First-principles data

According to r²SCAN+rVV10 with HSE06 band edges, CuGaSe₂(101)/AlInAs₂(100) [zincblende (110)] has a valence band lineup (CuGaSe₂ measured from AlInAs₂) of -0.0281 eV and a conduction band lineup (CuGaSe₂ measured from AlInAs₂) of -0.0623 eV.

According to r2SCAN, MgSnTh [I4/mmm] has an occupation n_5p per Sn atom of 3.3 and a Sn 5p-band center vs. EF (occupied states) of -2.40 eV.

According to r²SCAN+rVV10, tetragonal thallium indium telluride [I4/mcm] (at 300 K) has a median velocity of phonons carrying heat along the best-conducting direction of 1.1 km/s and a median relaxation time of heat-carrying phonons along the highest-κ direction of 3.0 ps.

According to r2SCAN, Y4N2SeS2 [C2/m] has an elastic tensor component C11 of 138 GPa, an elastic tensor component C12 of 57.8 GPa, an elastic tensor component C13 of 47.6 GPa, an elastic tensor component C22 of 168 GPa, an elastic tensor component C23 of 41.8 GPa and an elastic tensor component C33 of 138 GPa.